At the r²SCAN level, TbCo4Ga (P6/mmm) shows a volume of the unit cell of 257.8 Å³ and a number of formula units Z of 3.
At the r²SCAN level, Cd<sub>2</sub>MnS<sub>3</sub> (Cm) shows a cell volume V (24 atoms) of 578.2 Å³ and a volume per atom of 24.09 Å³.
According to r2SCAN+rVV10, Rb<sub>2</sub>HgSnS<sub>4</sub> (I-42m) has a unit-cell volume of 433.4 Å³ and a number of formula units Z of 2.
According to r²SCAN, La<sub>3</sub>Co<sub>13</sub>B<sub>2</sub> (P6/mmm) has a unit cell volume of 243.2 Å³ and a number of formula units Z of 1.
At the SevenNet-l3i5 (machine-learned potential) level, BaSr<sub>3</sub>Zr<sub>4</sub>O<sub>12</sub> (P-42m) shows a unit cell volume (20 atoms) of 293.0 Å³ and a volume per atom of 14.65 Å³.
At the GGA-PBE level, Heusler Rh2CuSn (Fm-3m) shows a unit-cell volume (Z = 4) of 240.0 Å³.
According to GGA-PBE, HfTaZr<sub>6</sub>Si<sub>8</sub> (Pm) has a unit cell volume (16 atoms) of 278.6 Å³.
At the PET-MAD-S 1.6 (machine-learned potential) level, GaAl<sub>3</sub>P<sub>2</sub>As<sub>2</sub> (Cmm2) shows a volume of the conventional unit cell of 346.5 Å³, a number of formula units Z of 2 and a volume per atom of 21.66 Å³.
At the r2SCAN+rVV10 level, ZnInAlTe<sub>2</sub>Se<sub>2</sub> (P1) shows a cell volume of 199.4 Å³, a number of atoms in the cell of 7 and a volume per atom of 28.48 Å³.
According to GGA-PBEsol, Sr<sub>3</sub>Se<sub>2</sub>Te (P-3m1) has a cell volume (Z = 1) of 191.3 Å³.
According to GGA-PBE, Rh2O3(II)-type In<sub>2</sub>O<sub>3</sub> has a unit cell volume of 254.9 Å³, a number of formula units Z of 4 and a volume per atom of 12.74 Å³.
According to r2SCAN+rVV10, AuInCl<sub>4</sub> (C2/c) has a cell volume (24 atoms) of 643.7 Å³.
At the LDA level, Cs<sub>2</sub>ZrI<sub>6</sub> (Fm-3m) shows a volume of the conventional unit cell of 1431 Å³ and a number of atoms in the cell of 36.
According to LDA, MgCd<sub>2</sub>S<sub>2</sub>Se (P3m1) has a unit cell volume of 147.3 Å³ and a number of atoms in the cell of 6.
According to GGA-PBEsol, MgCr<sub>2</sub>O<sub>4</sub> (Fd-3m) has a volume of the unit cell (Z = 8) of 570.1 Å³.
At the MACE-MPA-0 (machine-learned potential) level, NaLiNb<sub>2</sub>O<sub>6</sub> (R3) shows a cell volume V (hexagonal axes, 30 atoms) of 378.0 Å³.